Simulation summary

r²SCAN predicts that PrHo3S6 [P21/m] (calculated at 600 K) has a cubic anharmonic force as a percentage of the harmonic force at classical thermal displacements of 24, a percentage contribution of four-phonon processes to the scattering of heat-carrying phonons of 8 and a wave-like tunneling share of κL in percent of 14. r²SCAN predicts that palladium diarsenide [C2/c] (calculated at 600 K) has a cubic anharmonic force as a percentage of the harmonic force at classical thermal displacements of 21, a percentage contribution of four-phonon processes to the scattering of heat-carrying phonons of 18 and a wave-like tunneling share of κL in percent of 1. r2SCAN+rVV10 gives LaOI [P4/nmm] (at 300 K) a cubic anharmonic force as a percentage of the harmonic force at classical thermal displacements of 15, a percentage contribution of four-phonon processes to the scattering of heat-carrying phonons of 10 and a wave-like tunneling share of κL in percent of 1. r²SCAN gives YTiSbO6 [P312] (calculated at 300 K) a cubic anharmonic force as a percentage of the harmonic force at classical thermal displacements of 15, a percentage contribution of four-phonon processes to the scattering of heat-carrying phonons of 3 and a wave-like tunneling share of κL in percent of 3.